rhombohedral Sc4CoPd2Zn in R-3m by optPBE-vdW → conventional cell volume (hexagonal axes, 24 atoms) 424.3 Å³
trigonal La3GeTe2 in P-3m1 by r2SCAN+SOC → volume of the unit cell 200.5 Å³, number of atoms in the cell 6, volume per atom 33.41 Å³
LaSc18Hf5N24 in I4/mmm by DFT (r2SCAN) → conventional cell volume (Z = 2) 1122 Å³
trigonal MgCdZnS3 in P3m1 by PET-OMAD-S+D3(BJ) (machine-learned potential) → conventional cell volume (Z = 2) 257.6 Å³
cubic Mg4As2Se in Fd-3m by r2SCAN+rVV10 → conventional cell volume (Z = 8) 1362 Å³, volume per atom 24.33 Å³
trigonal CdHg3Zn4Te8 in P3m1 by r2SCAN+rVV10 → volume of the unit cell 501.2 Å³, number of formula units Z 1
rhombohedral CdAl4P4S in R3m by DFT (PBEsol) → conventional cell volume (hexagonal axes, 30 atoms) 634.4 Å³
hexagonal TaWCo6 in P-6m2 by optB88-vdW → volume of the unit cell (8 atoms) 93.36 Å³